W2Mo2S7Se (Cm) / PBE+D3(BJ) / conventional cell volume: 424.3 Å³ / number of atoms in the cell: 24
SrH2Se2 (C2/m, monoclinic) / PET-MAD-S 1.6+D3(BJ) (machine-learned potential) / conventional cell volume (10 atoms): 242.8 Å³ / volume per atom: 24.28 Å³
copper(I) tetracyanoborate (CuBC4N4) (P-43m, cubic) / HSE06 hybrid DFT / conventional cell volume (Z = 1): 160.7 Å³
LiAg4Cu (Amm2, orthorhombic) / GGA-PBEsol / conventional cell volume: 186.4 Å³ / number of atoms in the cell: 12 / volume per atom: 15.53 Å³